Sc2FeRu2Rh3B2 (space group Pbam), (100) surface / r2SCAN / surface energy 2.45 J/m2
Y3IrNi2Al3 (space group P-62m), (10-10) facet, 6.0 Å film / PBEsol / work function 2.98 eV